DFT results

| crystal | space group | system | theory | result |
|---|---|---|---|---|
| GaIn4BSb6 | #21 | - | DFT-PBEsol | lowest optical phonon at the zone centre (negative if imaginary) 35.17 cm⁻¹ |
| GaIn2Hf | #119 | - | DFT-HSE06 | lowest optical phonon at the zone centre (negative if imaginary) 57.84 cm⁻¹ |
| Ge2Si | #140 | - | SevenNet-l3i5 (machine-learned potential) | lowest optical phonon at the zone centre (negative if imaginary) -104.3 cm⁻¹ |
| In2Ga3Sb2As3 | Imm2 | - | MACE-MPA-0 (machine-learned potential) | lowest optical phonon at the zone centre (negative if imaginary) 41.37 cm⁻¹ |
| zinc-blende SiGe | - | +1.2% uniaxial strain along [001] | Tersoff (force field) | lowest optical phonon at the zone centre (negative if imaginary) 438.5 cm⁻¹ |
| AlGaBeTe4 | #82 | +0.8% biaxial strain in the (001) plane | HISS+SOC | lowest optical phonon at the zone centre (negative if imaginary) 75.56 cm⁻¹ |
| InRuMg2 | #44 | - | DFT-PBEsol | lowest optical phonon at the zone centre (negative if imaginary) 87.14 cm⁻¹; electron-phonon coupling constant λ 0.402; electrons' mean free path at 300 K 6.193 nm |
| Zn2Pt2LaSr | #164 | - | MACE-MPA-0 (machine-learned potential) | lowest optical phonon at the zone centre (negative if imaginary) 52.61 cm⁻¹ |
| Cd2SnGeN4 | I-4 | on the lattice of Zn2SnGeN4 | B3LYP | lowest optical phonon at the zone centre (negative if imaginary) 102.8 cm⁻¹ |
| Ir2TaMg | #47 | - | PET-MAD-S 1.6 (machine-learned potential) | lowest optical phonon at the zone centre (negative if imaginary) 91.85 cm⁻¹ |
| open-framework Si (Si24) | - | -0.8% uniaxial strain along [010] | spline MEAM (force field) | lowest optical phonon at the zone centre (negative if imaginary) 67.58 cm⁻¹ |
| RbAgH2Br4 | I222 | - | DFT-r2SCAN | lowest optical phonon at the zone centre (negative if imaginary) 16.70 cm⁻¹; mean electronic relative permittivity 3.088; long-wavelength refractive index (mean over directions) 1.757 |
| BiIn2Pt4Ti4Sb | #82 | +4.5% uniaxial strain along [110], other dimensions held | DFT-r2SCAN | lowest optical phonon at the zone centre (negative if imaginary) 65.57 cm⁻¹ |
| NiV | #11 | - | DFT-PBEsol | lowest optical phonon at the zone centre (negative if imaginary) 130.3 cm⁻¹ |
| C3FN | #11 | - | HSE06+D3 | lowest optical phonon at the zone centre (negative if imaginary) 43.29 cm⁻¹ |
| InTa3 | #223 | - | PET-OMAD-S (machine-learned potential) | lowest optical phonon at the zone centre (negative if imaginary) 66.46 cm⁻¹ |